DFT-r2SCAN gives WIr5Al4 in P4/mmm (remark: metallic, and in good metals electrons carry most of the heat) an electronic contribution to the thermal conductivity (WF law, PBEsol, 300 K) of 70 W m-1 K-1, a Pugh ratio (K/G) of 1.82, a longitudinal sound velocity vL of 5.57 km/s, a transverse sound velocity of 3.14 km/s, an average acoustic velocity of 3.49 km/s, a Debye temperature θD of 434 K and a minimum lattice thermal conductivity of 1.2 W m-1 K-1. r2SCAN+rVV10 gives C14H12Br2HgN2O4 in C2/c a mean Bader charge on nitrogen atoms of -1.33 e, a mean Bader charge on hydrogen atoms of 0.09 e, a mean Bader charge on mercury atoms of 0.78 e, a mean Bader charge on carbon atoms of 0.46 e, a mean Bader charge on oxygen atoms of -1.18 e and a mean Bader charge on bromine atoms of -0.47 e. r2SCAN+rVV10 predicts that Cmcm TiSi2(010) on Pnma SnSe(100) has a smallest cross-interface atomic separation of 2.61 angstrom and an interfacial dipole shift of -0.0443 eV. DFT-r2SCAN predicts that the (01-12) surface of CaSn(BO3)2 in R-3 has a surface ionization potential (IP) of 7.69 eV. DFT-r2SCAN gives triclinic Ca(HSeO3)2·H2O in P-1 an EFG tensor eigenvalue Vzz for Ca of -1.95 ×10²¹ V/m², an electric field gradient asymmetry η at the calcium nucleus of 0.06, an unsigned quadrupole coupling constant (QCC) of Ca of 1.92 MHz and a position of the highest-frequency peak in the calcium NQR spectrum of 0.412 MHz. r2SCAN+rVV10 gives Fm-3m Co(111) on P6/mmm YGa2(0001) an ideal work of separation (W_sep) of 3.39 J m-2, a smallest cross-interface atomic separation of 2.55 angstrom and a CPD of 0.94 eV. r2SCAN+rVV10 predicts that trigonal KScPuBr6 in P-31c has an in-plane (ab) electron effective mass of 9.6 mₑ and an electron effective mass me* along the c direction of 27 mₑ. r2SCAN shifted to the HSE06 gap with spin–orbit coupling gives LaAuO2 in R-3m a long-wavelength refractive index of 2.16, an electronic part of the relative permittivity (εel) of 4.68, a 589 nm refractive index of 2.25, a zero-frequency electronic birefringence Δn(0) of 0.066, a Δn(589 nm) of 0.102 and an Abbe's number of 16.